First-principles data

Task: estimate the PET-OMat-S (machine-learned potential) result for CeLaCu4 (space group F-43m).
Answer: unit cell volume 429.4 Å³ and number of atoms in the cell 24